Computed values

Compound & Space group & System & Method & Remark & ⟨ε_∞⟩ & Isotropically averaged refractive index n(λ → ∞) \\
\hline
Na2MgZrSe4 & P2/m & +1% biaxial strain in the (010) plane, other dimensions held & DFT-PBEsol & doubtful & 8.071 & 2.841 \\
monoclinic Y2SiC2N6 & C2/m & - & SG4 & - & 5.024 & 2.241 \\
triclinic BiSbNb2O8 & P-1 & - & N12 & - & 5.705 & 2.388 \\
cubic ordered KBaAs0.75P0.25 & P-43m & - & PBEsol+D3(BJ) & doubtful & 6.262 & 2.502 \\